Computed values

With SevenNet-l3i5 (machine-learned potential), we obtain for Au$_2$Pd$_3$Zr [Cmmm] a volume of the unit cell of 206.3 Å³ and a number of formula units Z of 2.

Calculations on La2Ge2Te [R-3m] with HSE06 yield a volume of the unit cell (hexagonal axes) of 419.0 Å³ and a number of formula units Z of 3.

With HSE06+D3, we obtain for CuAsTe$_2$ [Pnma] a volume of the unit cell (Z = 4) of 401.6 Å³.

With PET-OMAD-S (machine-learned potential), we obtain for AlGaNAs [R3m] a volume of the unit cell (hexagonal axes, Z = 3) of 192.5 Å³.

Calculations on InCsBr$_3$ [P$\bar{1}$] with SevenNet-l3i5 (machine-learned potential) yield a volume of the unit cell (10 atoms) of 463.6 Å³.

Calculations on simple cubic Sb with LDA yield a volume of the unit cell (1 atom) of 27.91 Å³.

Calculations on TiSiO$_4$ [Cmmm] with r2SCAN yield a volume of the unit cell of 109.1 Å³ and a number of formula units Z of 2.

With r²SCAN+rVV10, we obtain for CrI$_2$ [Immm] a volume of the unit cell of 231.7 Å³ and a number of atoms in the cell of 6.

Calculations on Ir$_3$ZrMg$_2$ [Cmmm] with r²SCAN+SOC yield a volume of the unit cell of 377.9 Å³ and a number of atoms in the cell of 24.

Calculations on ZrHf$_2$CN$_2$ [Imm2] with PBEsol yield a volume of the unit cell (12 atoms) of 141.6 Å³.

With r²SCAN+rVV10, we obtain for NiPdCo [C2/m] a volume of the unit cell of 144.9 Å³ and a number of atoms in the cell of 12.

Calculations on Ba$_2$Ag$_4$GeBi$_3$ [P$\bar{4}$m2] with r²SCAN+rVV10 yield a volume of the unit cell (Z = 1) of 273.4 Å³.

Calculations on CuPt-ordered InGaP2 [R3m] with MACE-MPA-0+D3(BJ) (machine-learned potential) yield a volume of the unit cell (hexagonal axes, 12 atoms) of 277.7 Å³.

Calculations on TiCu$_2$SeTe$_2$ [Cmc2$_1$] with PET-OMat-S (machine-learned potential) yield a volume of the unit cell (Z = 4) of 513.8 Å³.

With GFN1-xTB (tight binding), we obtain for ordered Ge$_{0.875}$Si$_{0.125}$ [P3m1] a volume of the unit cell (8 atoms) of 192.2 Å³ and a volume per atom of 24.03 Å³.

Calculations on AlAuS$_2$ [R$\bar{3}$m] with r²SCAN+D3(BJ) yield a volume of the unit cell (hexagonal axes) of 227.8 Å³ and a number of atoms in the cell of 12.